DFT results

tetragonal Fe₅GeB₂ (space group No. 140) / DFT-r2SCAN / electronic density of states at the Fermi level N(EF) 0.47 per eV per atom
orthorhombic Zr₆NiIr₅ (space group No. 71) / DFT-r2SCAN / electronic density of states at the Fermi level N(EF) 0.63 per eV per atom
monoclinic Ca₂NiAtO₆ (space group No. 14) / r2SCAN+U / electronic density of states at the Fermi level N(EF) 0.051 per eV per atom
tetragonal SrRh₂Sn₂ (space group No. 129) / DFT-r2SCAN / electronic density of states at the Fermi level N(EF) 0.49 per eV per atom